L12 Pt$_{3}$Zn; r²SCAN; entropy of lattice vibrations at 50 K: 22.8 J/(mol K); entropy of lattice vibrations at 100 K: 64.8 J/(mol K); entropy of lattice vibrations at 200 K: 124.4 J/(mol K); entropy of lattice vibrations at 298 K: 162.4 J/(mol K); entropy of lattice vibrations at 600 K: 231.2 J/(mol K); entropy of lattice vibrations at 1000 K: 281.6 J/(mol K)